Simulation summary

| Formula | Space group | Case | Theory | Remark | Result |
|---|---|---|---|---|---|
| Sc$_2$CuInO$_5$ | No. 156 | at p = 3 GPa | MS1 | - | average volume per atom 12.2 Å³/atom |
| ZrRh2Cd | Fm-3m | - | r²SCAN | - | total magnetic moment per atom 0.00 μB/atom |
| CdIn4As4S | R3m | Co on In's site, site 3a at 0 0 0.2 | r2SCAN+rVV10 with HSE06 band edges | - | (0/-) level relative to the valence band maximum 0.14 eV; (0/-) level's depth below the conduction band minimum 0.33 eV |
| Sc$_2$Nb$_3$Si$_4$ | No. 14 | - | r²SCAN | - | heat of formation -0.87 eV atom⁻¹ |
| Rb2AgF3 | C2/c | - | r²SCAN | - | CBM effective mass 0.76 m₀ |
| In$_4$SnO$_8$ | No. 12 | - | PBEsol | doubtful | hole eff. mass (directional harmonic avg.) 2.925 m₀ |
| glassy Te$_{0.5}$Ge$_{0.33}$As$_{0.17}$ | - | - | r2SCAN+rVV10 | a learned potential made the glass | harmonic lattice specific heat C$_V$ at 100 K 0.189 J/(g K); harmonic lattice specific heat C$_V$ at 150 K 0.217 J/(g K); harmonic lattice specific heat C$_V$ at 200 K 0.229 J/(g K); harmonic lattice specific heat C$_V$ at 250 K 0.236 J/(g K); harmonic lattice specific heat C$_V$ at 300 K 0.239 J/(g K); harmonic lattice specific heat C$_V$ at 400 K 0.243 J/(g K) |
| ordered TlSi$_{0.25}$Ge$_{0.75}$P | No. 8 | - | PBEsol | - | K$_0$ 58 GPa |
| VZn8 | I4/mmm | - | r²SCAN | - | worst-axis ρ$_{0λ}$ 21.0 ×10⁻¹⁶ Ω m² |
| PbMg$_2$CdZn$_2$Se$_6$ | No. 8 | - | HSE06 | doubtful | hole eff. mass (directional harmonic avg.) 1.262 m₀ |
| CdZn$_5$S$_4$Se$_2$ | No. 156 | applied [11$\bar{2}$0]–[1$\bar{1}$00] shear of +3.38% | PET-MAD-S 1.6 (machine-learned potential) | - | lowest zone-center optical phonon frequency (negative if imaginary) 26.97 cm^-1 |
| Ba$_3$Mg$_2$Cu$_2$P$_4$ | No. 164 | - | r²SCAN | - | F$_{vib}$(50 K) 32 meV atom⁻¹; F$_{vib}$(100 K) 28 meV atom⁻¹; F$_{vib}$(200 K) 8 meV atom⁻¹; F$_{vib}$(298 K) -22 meV atom⁻¹; F$_{vib}$(600 K) -157 meV atom⁻¹; F$_{vib}$(1000 K) -394 meV atom⁻¹ |